When Bi2GeO5 [Cm] is calculated with r²SCAN, the maximum longitudinal piezoelectric coefficient e33* is 1.56 C/m2, the largest longitudinal piezoelectric charge coefficient is 76.8 pC/N, the maximum shear piezoelectric charge constant is 185 pC/N, the absolute hydrostatic piezoelectric constant dh is 23.9 pC/N, the maximum longitudinal piezoelectric voltage coefficient is 409 mV m/N and the max. thickness-mode k² is 29.1 %. We ran r2SCAN+rVV10 and r2SCAN on silicon monoselenide [Cmc21] and found that its maximum longitudinal piezoelectric coefficient e33* is 0.50 C/m2, its largest longitudinal piezoelectric charge coefficient is 4.4 pC/N, its maximum shear piezoelectric charge constant is 8.1 pC/N, its absolute hydrostatic piezoelectric constant dh is 10.5 pC/N, its maximum longitudinal piezoelectric voltage coefficient is 32.4 mV m/N and its max. thickness-mode k² is 1.8 %. We ran r2SCAN+rVV10 and r2SCAN on In2Ag2SiSe6 [Cc] and found that its maximum longitudinal piezoelectric coefficient e33* is 0.38 C/m2, its largest longitudinal piezoelectric charge coefficient is 9.0 pC/N, its maximum shear piezoelectric charge constant is 13.1 pC/N, its absolute hydrostatic piezoelectric constant dh is 2.8 pC/N, its maximum longitudinal piezoelectric voltage coefficient is 86.2 mV m/N and its max. thickness-mode k² is 2.3 %. When Li2MnSiO4 [Pmn21] is calculated with r2SCAN+U and HSE06, the maximum longitudinal piezoelectric coefficient e33* is 0.95 C/m2, the largest longitudinal piezoelectric charge coefficient is 9.3 pC/N, the maximum shear piezoelectric charge constant is 11.8 pC/N, the absolute hydrostatic piezoelectric constant dh is 1.2 pC/N, the maximum longitudinal piezoelectric voltage coefficient is 123 mV m/N and the max. thickness-mode k² is 8.5 %. We ran r²SCAN on thallium pentaphosphide [Pmc21] and found that its maximum longitudinal piezoelectric coefficient e33* is 0.28 C/m2, its largest longitudinal piezoelectric charge coefficient is 7.2 pC/N, its maximum shear piezoelectric charge constant is 13.4 pC/N, its absolute hydrostatic piezoelectric constant dh is 0.2 pC/N, its maximum longitudinal piezoelectric voltage coefficient is 55.6 mV m/N and its maximum thickness-shear-mode (TSM) coupling coefficient k² is 1.7 %. When Al2Zn3S6 [R3] is calculated with r²SCAN, the maximum longitudinal piezoelectric coefficient e33* is 0.14 C/m2, the largest longitudinal piezoelectric charge coefficient is 2.3 pC/N, the maximum shear piezoelectric charge constant is 4.7 pC/N, the absolute hydrostatic piezoelectric constant dh is 1.1 pC/N, the maximum longitudinal piezoelectric voltage coefficient is 33.2 mV m/N and the max. thickness-mode k² is 0.3 %. We ran r2SCAN+rVV10 and r2SCAN on AlGaMgTe3Se [P1] and found that its maximum longitudinal piezoelectric coefficient e33* is 0.15 C/m2, its largest longitudinal piezoelectric charge coefficient is 3.2 pC/N, its maximum shear piezoelectric charge constant is 6.1 pC/N, its absolute hydrostatic piezoelectric constant dh is 0.3 pC/N, its maximum longitudinal piezoelectric voltage coefficient is 39.2 mV m/N and its max. thickness-mode k² is 0.4 %. We ran r²SCAN on CuZn2AlSe4 [I-42m] and found that its maximum longitudinal piezoelectric coefficient e33* is 0.05 C/m2, its largest longitudinal piezoelectric charge coefficient is 0.5 pC/N, its maximum shear piezoelectric charge constant is 1.1 pC/N, its absolute hydrostatic piezoelectric constant dh is 0.0 pC/N, its maximum longitudinal piezoelectric voltage coefficient is 6.6 mV m/N and its max. thickness-mode k² is 0.0 %.